First-principles data

| crystal | symmetry | functional | ρ × λ (worst axis) [×10⁻¹⁶ Ω m²] |
|---|---|---|---|
| Co$_2$RuIr$_2$ | P-3m1, No. 164 | r²SCAN | 20.3 |